According to r²SCAN+U, monoclinic ordered KW0.5Mo0.5O3 in C2/m, #12 has a conventional cell volume of 503.6 Å³ and a number of atoms in the cell of 40.

At the r²SCAN level, monoclinic AgRuO4F in C2/m, #12 shows a conventional cell volume (28 atoms) of 472.1 Å³ and a volume per atom of 16.86 Å³.

At the r²SCAN level, tetragonal Hf2Ag in I4/mmm, #139 shows a conventional cell volume of 122.7 Å³ and a number of formula units Z of 2.

At the PBE level, anatase-type ZrO2 in I41/amd shows a conventional cell volume (Z = 4) of 173.5 Å³ and a volume per atom of 14.46 Å³.

According to HSE06, LiAlSnPbO6 in R3 has a conventional cell volume (hexagonal axes, Z = 3) of 332.1 Å³ and a volume per atom of 11.07 Å³.

According to r²SCAN, Zn4SeSTe2 in Aem2 has a conventional cell volume of 786.8 Å³, a number of formula units Z of 4 and a volume per atom of 24.59 Å³.

At the r²SCAN level, orthorhombic ThZr2N4 in Pnma, #62 shows a conventional cell volume of 377.2 Å³ and a number of formula units Z of 4.

According to HSE06, tetragonal Pb2MgF6 in I4/mmm, #139 has a conventional cell volume (Z = 2) of 247.5 Å³ and a volume per atom of 13.75 Å³.

At the EAM (force field) level, hcp Ag in P63/mmc shows a conventional cell volume (2 atoms) of 34.00 Å³ and a volume per atom of 17.00 Å³.

At the r²SCAN level, monoclinic Mg3Al2N4 in C2/c, #15 shows a conventional cell volume of 388.2 Å³ and a number of formula units Z of 4.

According to r²SCAN, tetragonal Fe8C in I4/mmm, #139 has a conventional cell volume of 201.1 Å³ and a number of atoms in the cell of 18.

At the MEAM (force field) level, tetragonal Mn2CoNi in P4/mmm, #123 (remark: doubtful: it relaxed to a cell whose proportions differ from the given one's by over 8%) shows a conventional cell volume of 45.94 Å³ and a number of atoms in the cell of 4.

At the PET-OMat-S (machine-learned potential) level, monoclinic Y2Ru3Fe3Si4 in P2/m, #10 shows a conventional cell volume (12 atoms) of 181.6 Å³.

According to r²SCAN, hexagonal CaMgIn6 in P-6m2, #187 has a conventional cell volume (8 atoms) of 201.8 Å³.

At the r²SCAN level, tetragonal NiAlGe2 in I4/mmm, #139 shows a conventional cell volume of 255.4 Å³, a number of atoms in the cell of 16 and a volume per atom of 15.96 Å³.

According to vdW-DF, rhombohedral RbLaSe2 in R-3m, #166 has a conventional cell volume (hexagonal axes) of 435.0 Å³, a number of formula units Z of 3 and a volume per atom of 36.25 Å³.